{"formula": "W2OF8", "sg": "C2/m", "xc": "LDA", "unit cell volume [Å³]": 301.9, "number of atoms in the cell": 22}
{"formula": "TiP-type HfAs", "sg": "P6_3/mmc, no. 194", "xc": "r²SCAN", "unit cell volume (8 atoms) [Å³]": 158.1, "volume per atom [Å³]": 19.76}
{"formula": "PtNb2Se2S4", "sg": "C2/m, no. 12", "xc": "r²SCAN+rVV10", "cell volume V [Å³]": 365.8, "number of atoms in the cell": 18}
{"formula": "GaScAl2N4", "sg": "R-3m", "xc": "PET-OMAD-S (machine-learned potential)", "volume of the unit cell (hexagonal axes) [Å³]": 223.0, "number of formula units Z": 3}
{"formula": "SrBaAg2Sb2", "sg": "P-4m2, no. 115", "xc": "r²SCAN", "unit-cell volume [Å³]": 202.0, "number of formula units Z": 1}
{"formula": "RuAsSe", "sg": "P21", "xc": "PET-OMat-S (machine-learned potential)", "cell volume V [Å³]": 217.0, "number of atoms in the cell": 12, "volume per atom [Å³]": 18.08}
{"formula": "Pt2Rh6Ta", "sg": "C2/m, no. 12", "xc": "r²SCAN", "cell volume V (Z = 2) [Å³]": 259.6}
{"formula": "Al6RuTi", "sg": "P4/mmm, no. 123", "xc": "PBEsol", "unit cell volume [Å³]": 118.2, "number of atoms in the cell": 8}
{"formula": "ZnPdSrAs2", "sg": "I-4m2, no. 119", "xc": "PET-MAD-S 1.6 (machine-learned potential)", "cell volume (Z = 2) [Å³]": 205.3}
{"formula": "CuIrMg4", "sg": "I422, no. 97", "xc": "rev-vdW-DF2", "unit-cell volume [Å³]": 217.3, "number of formula units Z": 2, "volume per atom [Å³]": 18.11}
{"formula": "thortveitite-type V2Cd2O7", "xc": "r²SCAN", "volume of the unit cell (Z = 2) [Å³]": 312.1}
{"formula": "ZrBiCuS4", "sg": "Imma, no. 74", "xc": "HSE06", "conventional cell volume [Å³]": 631.6, "number of formula units Z": 4, "volume per atom [Å³]": 22.56}
{"formula": "Ti2Ca3O6", "sg": "C2/m, no. 12", "xc": "r²SCAN+U", "volume of the conventional unit cell (Z = 2) [Å³]": 281.4}
{"formula": "Ga3Zn3Pt4", "sg": "P2/m, no. 10", "xc": "PET-OMAD-S (machine-learned potential)", "volume of the conventional unit cell [Å³]": 159.9, "number of formula units Z": 1}
{"formula": "TiGeO4", "sg": "I-4", "xc": "PBEsol", "unit cell volume [Å³]": 247.9, "number of formula units Z": 2}
{"formula": "Cu6AlIr", "sg": "P4/mmm, no. 123", "xc": "r²SCAN", "unit cell volume [Å³]": 97.24, "number of formula units Z": 1}
{"formula": "FeCa2O3Br", "sg": "I4mm, no. 107", "xc": "r²SCAN+rVV10", "cell volume V (14 atoms) [Å³]": 224.0}
{"formula": "Sn3Ge2", "sg": "Cm, no. 8", "xc": "revTPSS", "unit cell volume [Å³]": 467.7, "number of formula units Z": 4}
{"formula": "KCs2As", "sg": "P6_3/mmc, no. 194", "xc": "r²SCAN+rVV10", "unit-cell volume (Z = 2) [Å³]": 342.6, "volume per atom [Å³]": 42.83}
{"formula": "MgCuLiCl4", "sg": "Imma, no. 74", "xc": "r²SCAN+rVV10", "unit cell volume (Z = 4) [Å³]": 537.3}
{"formula": "SnLa8As5", "sg": "I-4, no. 82", "xc": "r²SCAN+rVV10", "volume of the unit cell (28 atoms) [Å³]": 800.5, "volume per atom [Å³]": 28.59}
{"formula": "karrooite (Ti2MgO5)", "xc": "SevenNet-l3i5 (machine-learned potential)", "unit cell volume [Å³]": 374.0, "number of formula units Z": 4}
{"formula": "RbReO4", "sg": "I41/a", "xc": "r²SCAN", "cell volume V (Z = 4) [Å³]": 450.6, "volume per atom [Å³]": 18.78}
{"formula": "hexagonal TaSi2", "xc": "r²SCAN+SOC", "volume of the conventional unit cell (Z = 3) [Å³]": 129.6, "volume per atom [Å³]": 14.40}
{"formula": "Cd5OSe4", "sg": "I-4m2, no. 119", "xc": "LDA", "unit cell volume (20 atoms) [Å³]": 491.0}
{"formula": "B20 RuSi", "xc": "LDA", "unit cell volume [Å³]": 102.0, "number of formula units Z": 4}
{"formula": "ordered Ba0.5Sr0.5Al2O4", "sg": "P-31m, no. 162", "xc": "r²SCAN+D4", "unit cell volume (14 atoms) [Å³]": 188.5}
{"formula": "USr3O6", "sg": "P2_1/c, no. 14", "xc": "r²SCAN", "unit cell volume [Å³]": 323.2, "number of formula units Z": 2, "volume per atom [Å³]": 16.16}
{"formula": "Ba4Pd4TeSe3", "sg": "Imm2", "xc": "r²SCAN", "unit cell volume [Å³]": 639.5, "number of formula units Z": 2, "volume per atom [Å³]": 26.65}
{"formula": "ordered InTe0.5S0.5", "sg": "Ima2, no. 46", "xc": "PBE", "cell volume (16 atoms) [Å³]": 483.0}
{"formula": "B5N2Sb3", "sg": "Imm2", "xc": "PBE", "unit cell volume [Å³]": 254.6, "number of formula units Z": 2, "volume per atom [Å³]": 12.73}
{"formula": "CdSnPb2Se4", "sg": "Pm, no. 6", "xc": "PBEsol", "volume of the unit cell [Å³]": 242.1, "number of atoms in the cell": 8, "volume per atom [Å³]": 30.26}